Simulation summary

r²SCAN+rVV10 predicts that a (100)-oriented U(BH<sub>4</sub>)<sub>4</sub> surface (Cmcm, No. 63) (outermost layer 2 H, subsurface H, B, H (out of 3 H) and 2 H) has an out-of-plane displacement of outer hydrogen atoms (positive away from the slab centre) of 0.12 angstrom.
DFT-r2SCAN predicts that the (010) surface of ZnBeSe2 (Pna21) (ending in Se over ZnBe, pattern: 2 of 2 that end so) has an out-of-plane displacement of outer selenium atoms (positive away from the slab centre) of 0.12 angstrom.
r²SCAN+U predicts that the (101) surface of Th2S3-type Ti2O3 (Pnma) (ending in O over O and TiO) has an out-of-plane displacement of outer oxygen atoms (positive away from the slab centre) of -0.06 angstrom.
DFT-r2SCAN predicts that the (01-15) facet of hafnium zirconium nitride Hf<sub>2</sub>ZrN<sub>2</sub> (R-3m, No. 166) (outermost layer Hf, subsurface N) has an out-of-plane displacement of outer hafnium atoms (positive away from the slab centre) of -0.10 angstrom.